Calculated properties

tetragonal Cd2ZnSe2Te (I-4m2, tetragonal) by DFT-r2SCAN → elastic constant C33 65.85 GPa, elastic constant C44 21.54 GPa, Poisson's ratio (Voigt–Reuss–Hill average) 0.349, polycrystalline longitudinal sound velocity 3.643 km s⁻¹, polycrystalline transverse sound velocity 1.752 km s⁻¹, θD from the mean sound velocity 192.1 K
KMg2GaO4 (I-42m) by DFT-PBEsol → elastic constant C33 75.31 GPa, elastic constant C44 50.26 GPa, Poisson's ratio (Voigt–Reuss–Hill average) 0.321, polycrystalline longitudinal sound velocity 6.266 km s⁻¹, polycrystalline transverse sound velocity 3.218 km s⁻¹, θD from the mean sound velocity 455.8 K